DFT results

B$_2$Fe$_2$Pr (space group I4/mmm) by r2SCAN+DMFT at 600 K with a fixed double counting (remark: 4f levels left out) => magnetic ions' share of the states at the poorer edge of the gap by DMFT, taken as 0 if there is no gap or a wide band sets it 0.00 %
Mo$_5$NbV$_2$W (space group Cmc2$_1$) by r2SCAN => states at Fermi level with spin-orbit coupling 0.54 per eV per atom
P4/mmm FeNi(100) on Fd-3m Fe3O4(110) by r2SCAN+rVV10 => work of separation 2.53 J/m², shortest distance across 1.86 Å, contact potential -1.24 eV
AlGaLaPt$_2$ (space group I$\bar{4}$m2) by r2SCAN => energy of formation -1.12 eV/atom
C$_2$InSiZr$_4$ (space group P$\bar{6}$m2), neutral vacant Zr site (site 2 of 2), 32-atom supercell by PBEsol => density of states within about 0.4 eV of the Fermi level 0.427 states/eV per atom
CuO$_8$P$_2$Sr$_2$ (space group C2/m) by r2SCAN+U => volume 14.2 Å³/atom
hexagonal Sr(0001)/tetragonal Cs$_2$HgO$_2$(001) by r2SCAN+rVV10 (remark: this method failed a lab check: work of separation) => work of separation 0.454 J/m²
NH4HCO3 (space group Pccn) by r2SCAN+rVV10 => energy above hull 0.0 meV/atom, cohesive energy 4.24 eV/atom, density 1.64 g/cm³; vs observed: density 1.57 g/cm³ (298 K)